formula & space group & method & remark & result \\
\hline
LaY$_3$ & No. 65 & r2SCAN & - & elastic constant C$_{44}$ 36.3 GPa; elastic constant C$_{55}$ 11.5 GPa; elastic constant C$_{66}$ 33.2 GPa \\
NiP2 & Pnnm & r2SCAN & - & elastic constant C$_{11}$ 229 GPa; elastic constant C$_{12}$ 65.6 GPa; elastic constant C$_{13}$ 140 GPa; elastic constant C$_{22}$ 380 GPa; elastic constant C$_{23}$ 43.7 GPa; elastic constant C$_{33}$ 272 GPa \\
Rb3AuGe4 & Pmmn & r2SCAN & - & elastic constant C$_{11}$ 32.4 GPa; elastic constant C$_{12}$ 11.5 GPa; elastic constant C$_{13}$ 8.9 GPa; elastic constant C$_{22}$ 26.3 GPa; elastic constant C$_{23}$ 9.2 GPa; elastic constant C$_{33}$ 79.3 GPa \\
BaLaCuSi3 & Fmmm & r2SCAN & - & elastic constant C$_{11}$ 161 GPa; elastic constant C$_{12}$ 42.5 GPa; elastic constant C$_{13}$ 36.5 GPa; elastic constant C$_{22}$ 124 GPa; elastic constant C$_{23}$ 36.9 GPa; elastic constant C$_{33}$ 153 GPa \\
Cu$_2$VO$_3$(AsO$_4$) & No. 8 & r2SCAN and HSE06 & - & elastic constant C$_{44}$ 59.2 GPa; elastic constant C$_{55}$ 39.4 GPa; elastic constant C$_{66}$ 22.0 GPa; elastic constant C$_{15}$ 19.5 GPa; elastic constant C$_{25}$ 25.1 GPa; elastic constant C$_{35}$ 41.4 GPa \\
Hf$_4$GeSi & No. 97 & r2SCAN & - & elastic constant C$_{11}$ 269 GPa; elastic constant C$_{12}$ 85.9 GPa; elastic constant C$_{13}$ 77.6 GPa; elastic constant C$_{33}$ 280 GPa; elastic constant C$_{44}$ 124 GPa; elastic constant C$_{66}$ 91.8 GPa \\
In$_6$Ga & No. 12 & r2SCAN & elastically unstable & elastic constant C$_{44}$ -0.9 GPa; elastic constant C$_{55}$ 19.2 GPa; elastic constant C$_{66}$ 1.0 GPa; elastic constant C$_{15}$ 5.0 GPa; elastic constant C$_{25}$ 10.6 GPa; elastic constant C$_{35}$ -11.8 GPa \\
NdNiGa$_2$ & No. 65 & r2SCAN & - & elastic constant C$_{11}$ 185 GPa; elastic constant C$_{12}$ 54.6 GPa; elastic constant C$_{13}$ 53.6 GPa; elastic constant C$_{22}$ 200 GPa; elastic constant C$_{23}$ 64.1 GPa; elastic constant C$_{33}$ 156 GPa \\
BaCaCuF$_7$ & No. 14 & r2SCAN & - & elastic constant C$_{46}$ -7.4 GPa \\
ErFe₆Ga₆ & Immm, No. 71 & r2SCAN & - & elastic constant C$_{11}$ 246 GPa; elastic constant C$_{12}$ 60.8 GPa; elastic constant C$_{13}$ 87.2 GPa; elastic constant C$_{22}$ 267 GPa; elastic constant C$_{23}$ 49.5 GPa; elastic constant C$_{33}$ 255 GPa \\
K$_3$AsS$_4$ & No. 62 & r2SCAN+rVV10 & - & elastic constant C$_{11}$ 36.8 GPa; elastic constant C$_{12}$ 17.8 GPa; elastic constant C$_{13}$ 11.3 GPa; elastic constant C$_{22}$ 34.3 GPa; elastic constant C$_{23}$ 12.1 GPa; elastic constant C$_{33}$ 33.8 GPa \\
K$_3$Al$_2$(PO$_4$)$_3$ & No. 33 & r2SCAN & - & elastic constant C$_{11}$ 46.0 GPa; elastic constant C$_{12}$ 22.3 GPa; elastic constant C$_{13}$ 19.6 GPa; elastic constant C$_{22}$ 92.8 GPa; elastic constant C$_{23}$ 20.9 GPa; elastic constant C$_{33}$ 57.3 GPa \\